C<sub>4</sub>F<sub>12</sub>P<sub>2</sub> in P-1 (at 1 GPa) was studied in PET-MAD-S 1.6+D3(BJ) (machine-learned potential), where its frequency of the lowest Γ-point optical mode (negative values denote imaginary frequencies) equals 20.59 cm^-1.
HfZrTiTeSe<sub>5</sub> in P1 (at the lattice parameters of HfZrTiTeS<sub>5</sub>) was studied in r²SCAN+D3(BJ), where its frequency of the lowest Γ-point optical mode (negative values denote imaginary frequencies) equals 69.19 cm^-1.